formula	symmetry	functional	result
As2Ga5InP4	P1	hybrid DFT (HSE06)	conventional cell volume (12 atoms) 264.5 Å³
Na3SI	Pm-3m	WC	cell volume V (5 atoms) 147.5 Å³
Au3SSe3V	R3m	DFT (r2SCAN)	cell volume (hexagonal axes) 636.0 Å³; number of formula units Z 3
Bi2K2PbSn	P3m1	PET-MAD-S 1.6 (machine-learned potential)	unit cell volume 235.0 Å³; number of formula units Z 1